Cmcm BaPd(010)/F-43m NbFeSb(110) was studied in r2SCAN+rVV10, where its d_min (film–substrate) equals 2.67 Å and its interface dipole barrier equals -2.06 eV.
Within HSE06 with spin–orbit coupling, Cu2CdIn2Se5 (Cm) is found to have an electron band mass of 0.09 m_0.